DFT-r2SCAN predicts that Ag$_{9}$In$_{4}$ with copper occupying 7 out of 36 silver sites and lead occupying 3 out of 16 indium sites has a volume change on forming from the elements of -5.98 %, a heat of formation of -0.00382 eV/atom and an energy above competing phases of 0.041 eV/atom.

DFT-r2SCAN gives CuSn with Fe on 3 of 10 Cu sites and In on 1 of 10 Sn sites (remark: it fails the test of stability) a volume change on forming from the elements of -4.25 %, a heat of formation of 0.0197 eV/atom and an energy above competing phases of 0.056 eV/atom.

DFT-r2SCAN gives Cu$_{3}$Al with gold occupying 9 out of 18 copper sites and lead occupying 1 out of 6 aluminum sites a volume change on forming from the elements of -2.87 %, a heat of formation of -0.167 eV/atom and an energy above competing phases of 0.038 eV/atom.

DFT-r2SCAN predicts that Cu6Sn5 with Sb on 1 of 10 Sn sites has a volume change on forming from the elements of -6.37 %, a heat of formation of -0.0290 eV/atom and an energy above competing phases of 0.0134 eV/atom.